Simulation summary

Q: What does r2SCAN shifted to the HSE06 gap give for Na₂SiS₃ (No. 14)?
A: The direct optical absorption onset E_onset at 1 μm⁻¹ is 4.71 eV, the calculated absorption onset relative to the band gap is 0.12 eV, the direct optical absorption onset E_onset at 10 μm⁻¹ is 4.95 eV, the α_direct at λ = 589 nm is 0.00 per μm and the η_max of an ideal 0.5 μm thick solar cell (direct transitions only) is 0.0 %.

Task: estimate the r2SCAN shifted to the HSE06 gap result for Rb₂BeH₄ (No. 62).
Answer: direct optical absorption onset E_onset at 1 μm⁻¹ 5.87 eV, calculated absorption onset relative to the band gap 0.09 eV, direct optical absorption onset E_onset at 10 μm⁻¹ 6.10 eV, α_direct at λ = 589 nm 0.00 per μm and η_max of an ideal 0.5 μm thick solar cell (direct transitions only) 0.0 %

Q: What does r2SCAN+U shifted to the HSE06 gap give for ZrV₂O₆ (No. 8)?
A: The direct optical absorption onset E_onset at 1 μm⁻¹ is 2.81 eV, the calculated absorption onset relative to the band gap is 0.07 eV, the direct optical absorption onset E_onset at 10 μm⁻¹ is 4.81 eV, the α_direct at λ = 589 nm is 0.00 per μm and the η_max of an ideal 0.5 μm thick solar cell (direct transitions only) is 6.3 %.

Q: What does r2SCAN shifted to the HSE06 gap + spin-orbit coupling give for BaPb₂F₆ (No. 12)?
A: The direct optical absorption onset E_onset at 1 μm⁻¹ is 4.92 eV, the calculated absorption onset relative to the band gap is 0.11 eV, the direct optical absorption onset E_onset at 10 μm⁻¹ is 5.18 eV, the α_direct at λ = 589 nm is 0.00 per μm and the η_max of an ideal 0.5 μm thick solar cell (direct transitions only) is 0.0 %.

Task: estimate the r2SCAN shifted to the HSE06 gap result for Cs₂Li₃GaO₄ (No. 72).
Answer: direct optical absorption onset E_onset at 1 μm⁻¹ 5.57 eV, calculated absorption onset relative to the band gap 0.06 eV, direct optical absorption onset E_onset at 10 μm⁻¹ 6.09 eV, α_direct at λ = 589 nm 0.00 per μm and η_max of an ideal 0.5 μm thick solar cell (direct transitions only) 0.0 %

Q: What does r2SCAN shifted to the HSE06 gap give for HgZn(AsO4)(OH) (Pnma)?
A: The direct optical absorption onset E_onset at 1 μm⁻¹ is 4.00 eV, the calculated absorption onset relative to the band gap is 0.69 eV, the direct optical absorption onset E_onset at 10 μm⁻¹ is 4.84 eV, the α_direct at λ = 589 nm is 0.00 per μm and the η_max of an ideal 0.5 μm thick solar cell (direct transitions only) is 0.2 %.

Task: estimate the r2SCAN shifted to the HSE06 gap result for BaCu(PO₄)Cl (No. 19).
Answer: direct optical absorption onset E_onset at 1 μm⁻¹ 3.53 eV, calculated absorption onset relative to the band gap 0.04 eV, direct optical absorption onset E_onset at 10 μm⁻¹ 4.53 eV, α_direct at λ = 589 nm 0.00 per μm and η_max of an ideal 0.5 μm thick solar cell (direct transitions only) 1.0 %

Task: estimate the r2SCAN shifted to the HSE06 gap result for Gd₂MoO₃(SeO₃)₃ (No. 2).
Answer: direct optical absorption onset E_onset at 1 μm⁻¹ 4.27 eV, calculated absorption onset relative to the band gap 0.06 eV, direct optical absorption onset E_onset at 10 μm⁻¹ 4.41 eV, α_direct at λ = 589 nm 0.00 per μm and η_max of an ideal 0.5 μm thick solar cell (direct transitions only) 0.0 %